Calculated properties

When tetragonal AlOsSc2 (space group P4/mmm) is calculated with r2SCAN+rVV10, the total magnetic moment is 0.00 μB per formula unit. We ran r2SCAN+rVV10 on Ti4NiBi2 (space group I4/mcm) and found that its total magnetic moment is 0.00 μB per formula unit. When orthorhombic ZnYCsSe3 (space group Cmcm) is calculated with HSE06, the magnetic moment is 0.00 μB/formula unit. We ran HSE06 on Lu2Hf5O13 (space group P1) and found that its total spin moment is 0.00 μB per formula unit. When orthorhombic VNiKSe3 (space group Cmcm) is calculated with r2SCAN (remark: the magnetic order is undecided), the magnetic moment per formula unit is 0.4 μB. When rhombohedral Sr2AsI (space group R-3m) is calculated with r2SCAN+rVV10, the magnetic moment per formula unit is 0.00 μB. When ZrFe4Ge2 (space group P42/mnm) is calculated with HSE06 (remark: another spin order may be lower), the total spin moment is 11.26 μB/formula unit. When tetragonal SnFe2Mn (space group P4/mmm) is calculated with r2SCAN, the magnetic moment per formula unit is 3.56 μB. We ran r2SCAN on orthorhombic TlTiB (space group Cmcm) and found that its net magnetic moment is 0.00 μB per formula unit. We ran HSE12s on tetragonal Ni4MnPd4 (space group I4/mmm) (remark: another spin order may be lower) and found that its net magnetic moment is 8.75 μB/formula unit. We ran PBEsol on cubic TlCuCs2F6 (space group Fm-3m) and found that its total spin moment per formula unit is 0.30 μB. When Tl2La2Ag4ThTe8 (space group C2/m) is calculated with r2SCAN, the magnetic moment is 0.00 μB/formula unit.